Calculated properties

1. Ca3NiCu2 in C2/c: DFT-r2SCAN unit cell volume (24 atoms) 548.2 Å³, volume per atom 22.84 Å³